hybrid DFT (HSE06) predicts that InCrF6 (space group R-3) has a sizes of the largest moments within atomic spheres (Cr) of 2.44 μB.
hybrid DFT (HSE06) predicts that KCuInCl6 (space group C2) has a sizes of the largest moments within atomic spheres (Cu) of 0.68 μB.